We ran r²SCAN on Fe3Tb4B6 (space group C2/m) and found that its volume of the unit cell is 360.9 Å³ and its number of formula units Z is 2.
We ran LDA on Rh3LaSiB (space group P-6m2) and found that its volume of the unit cell is 87.66 Å³, its number of atoms in the cell is 6 and its volume per atom is 14.61 Å³.
We ran PBE on AlScN2 (space group R-3m) and found that its volume of the unit cell (hexagonal axes) is 119.9 Å³ and its number of formula units Z is 3.
We ran PBEsol on IrMoGe2 (space group P2_1) and found that its volume of the unit cell (Z = 2) is 119.0 Å³.
We ran r²SCAN on Au2CuSbSe4 (space group I-42m) and found that its volume of the unit cell is 407.5 Å³, its number of atoms in the cell is 16 and its volume per atom is 25.47 Å³.
When AgPd14Ti (space group P4/mmm) is calculated with r²SCAN, the volume of the unit cell is 240.3 Å³ and the number of atoms in the cell is 16.
When GeSi2 (space group I-4m2) is calculated with PBE, the volume of the unit cell (Z = 4) is 257.1 Å³ and the volume per atom is 21.42 Å³.
We ran PBE+U on CuZnV2O7 (space group C2) and found that its volume of the unit cell (Z = 4) is 619.5 Å³.
When Al2NiCo3Fe2 (space group Pn-3m) is calculated with r²SCAN, the volume of the unit cell (Z = 2) is 185.0 Å³.
We ran vdW-DF3-opt1 on Sc5AlN6 (space group Pmmm) and found that its volume of the unit cell is 129.5 Å³, its number of formula units Z is 1 and its volume per atom is 10.79 Å³.
We ran PBEsol on GaLuO3 (space group R3c) and found that its volume of the unit cell (hexagonal axes) is 332.9 Å³, its number of atoms in the cell is 30 and its volume per atom is 11.10 Å³.
We ran PBEsol on GaYBN3 (space group Cm) and found that its volume of the unit cell (Z = 2) is 130.9 Å³ and its volume per atom is 10.91 Å³.
When Al (space group Fm-3m) is calculated with PBE, the volume of the unit cell is 65.90 Å³ and the number of atoms in the cell is 4.
We ran r²SCAN on Cu3Cd4Ga (space group I4/mcm) and found that its volume of the unit cell is 533.8 Å³ and its number of atoms in the cell is 32.
When Rh3Sr2Sb4 (space group Fmmm) is calculated with MACE-MPA-0 (machine-learned potential), the volume of the unit cell (36 atoms) is 894.8 Å³.
When Ba2HfTiO6 (space group Fm-3m) is calculated with PBEsol, the volume of the unit cell is 537.9 Å³, the number of formula units Z is 4 and the volume per atom is 13.45 Å³.
When AuAgRh2Ba4N2 (space group I4/mmm) is calculated with mBEEF, the volume of the unit cell is 508.0 Å³ and the number of formula units Z is 2.
When CdCuAgSiSe4 (space group I-4) is calculated with PBEsol, the volume of the unit cell (Z = 2) is 373.7 Å³.
We ran PET-OMat-S (machine-learned potential) on MnFe3PtNi (space group Pmm2) and found that its volume of the unit cell (6 atoms) is 69.93 Å³.
When Ga2AuLa3 (space group P4/mmm) is calculated with HSE06, the volume of the unit cell is 162.2 Å³ and the number of atoms in the cell is 6.
When PtMoTi2 (space group Fm-3m) is calculated with r²SCAN, the volume of the unit cell (Z = 4) is 245.7 Å³ and the volume per atom is 15.35 Å³.
We ran rVV10 on In3BiTe6 (space group R3m) and found that its volume of the unit cell (hexagonal axes) is 996.1 Å³, its number of formula units Z is 3 and its volume per atom is 33.20 Å³.
We ran r²SCAN on VAlO2 (space group R-3m) (remark: doubtful: the cells may be in different spin or electronic states, so their differences needn't come from the stated change) and found that its volume of the unit cell (hexagonal axes, Z = 3) is 125.1 Å³.
When CSi2Ge2 (space group Cm) is calculated with GFN1-xTB (tight binding), the volume of the unit cell is 361.3 Å³, the number of formula units Z is 4 and the volume per atom is 18.07 Å³.